Computed values

According to DFT-r2SCAN, ZrV2O7 in Pa-3 has a total spin moment per formula unit of 0.00 μB.

According to PW91, LiFeS2 in C2/m has a net magnetic moment of 0.00 μB/formula unit.

According to DFT-r2SCAN, CaYMg in P4/nmm has a net moment per formula unit of 0.00 μB.

At the DFT-r2SCAN level, V2Co in P42/mnm shows a net moment of 0.00 μB/formula unit.

According to vdW-DF-cx, V2Mo2S4TeSe3 in Pm (remark: another spin order may be lower) has a magnetic moment per formula unit of 1.60 μB.

At the DFT (LDA) level, pyrite-type manganese ditelluride (remark: in its own antiferromagnetic order) shows a net magnetic moment of 0.00 μB per formula unit.

At the DFT-r2SCAN level, Pb4Hf3TeO13 in R3m shows a magnetic moment of 0.00 μB per formula unit.

According to DFT-r2SCAN, NiMn3S6 in P-31c has a total magnetic moment per formula unit of 9.0 μ_B.

At the r2SCAN+rVV10 level, Tl3Pu3SnS8 in R-3m shows a total spin moment of 0.00 μB per formula unit.

At the DFT-r2SCAN level, YCo2P2 in P4/nmm shows a total magnetic moment of 0.67 μB/formula unit.

At the rev-vdW-DF2+SOC level, Cu2CdSnO4 in C2 shows a total spin moment per formula unit of 0.00 μB.

At the PBEsol+SOC level, FeCo4Ge3 in P4/mmm (remark: another spin order may be lower) shows a magnetic moment per formula unit of 6.63 μB.

At the DFT-r2SCAN level, Th2TcMn3 in R-3m shows a net magnetic moment of 3.36 μB per formula unit.

At the DFT-r2SCAN level, D022 VNi3 in I4/mmm shows a magnetic moment per formula unit of 0.00 μB.

According to optPBE-vdW, NpPd3 in P63/mmc (remark: another spin order may be lower) has a total spin moment of 3.36 μB/formula unit.

According to PBE+U, red bronze KMo3O9 in C2/m (remark: in its own antiferromagnetic order) has a magnetic moment of 0.00 μB/formula unit.